Simulation summary

mercury cadmium cobalt selenide Hg24Cd7CoSe32 (Cm) by r2SCAN+rVV10 (remark: the magnetic order is undecided) => largest local moment 2.34 Bohr magnetons, magnetization 0.02 T, min(E_non-FM) − EFM -1 meV per magnetic atom
intermetallic Y2Au6Zn (P-3m1) by DFT (r2SCAN) => ε′(633 nm) -15, dielectric loss factor ε″ at 633 nm wavelength 14
Ta2MnPd9 (P4/mmm) by DFT (r2SCAN) => DOS at EF 0.21 per eV per atom
Cu2MgSiSe3S (Cm), Se vacancy, site 2a at 0.64 0 0.23 by DD-RSH-CAM => charge-state transition level (2+/0) referenced to the VBM 0.95 eV, charge-state transition level (2+/0) under the CBM 1.91 eV, charge-state transition level (0/1-) referenced to the VBM 2.29 eV, charge-state transition level (0/1-) under the CBM 0.57 eV, charge-state transition level (1-/2-) referenced to the VBM 2.53 eV, charge-state transition level (1-/2-) under the CBM 0.32 eV
intermetallic FeNi4Al (C2/m) by DFT (r2SCAN) => Fe 3d PDOS at EF (states/eV/Fe atom) 0.53, Ni 3d PDOS at EF (states/eV/Ni atom) 0.63, Al 3p PDOS at EF (states/eV/Al atom) 0.20
amorphous Bi60Ba40 oxide by r2SCAN with HSE06's shift (remark: a learned potential made the glass) => calculated optical band gap Eg from the Tauc plot 3.176 eV, n at 633 nm 2.107
gallium aluminum arsenide Ga7AlAs8 (F-43m), (110) facet, outermost layer Ga4As4, subsurface Ga3AlAs4, from the bulk band edges by hybrid DFT (HSE06) => E_vac − E_CBM 3.90 eV
barium lanthanum cobalt oxide BaLa2Co3O9 (P-1) by r2SCAN+U => E_VBM − E_VBM(opposite spin) 0.01 eV, energy of the other spin channel's band edge above the conduction band minimum 0.59 eV